Calculated properties

| Compound | Symmetry | Theory | Result |
|---|---|---|---|
| rhombohedral ZrTi3Te8 | R-3m | rVV10 | volume of the unit cell (hexagonal axes) 1070 Å³; number of formula units Z 3; volume per atom 29.73 Å³ |
| monoclinic Pb2OF5 | C2/m | SevenNet-0 (machine-learned potential) | unit cell volume (Z = 4) 544.0 Å³ |
| Ni2Ag2SnSb | P4mm | DFT (PBEsol) | unit-cell volume (Z = 1) 99.55 Å³ |
| orthorhombic Ge2CTe6 | C222 | MACE-MPA-0 (machine-learned potential) | volume of the conventional unit cell (Z = 2) 742.1 Å³ |
| orthorhombic CoNi4Si10 | Immm | DFT (PBEsol) | unit cell volume (Z = 2) 385.4 Å³ |
| tetragonal Cu2GaBO4 | I-4 | DFT (r2SCAN) | unit cell volume 156.0 Å³; number of atoms in the cell 16 |
| tetragonal Hf2IrAg | P4/mmm | rMS-RPBEl | unit cell volume 72.32 Å³; number of formula units Z 1 |
| orthorhombic Fe4CoNi2 | Fmm2 | DFT (r2SCAN) | conventional cell volume 316.0 Å³; number of formula units Z 4; volume per atom 11.29 Å³ |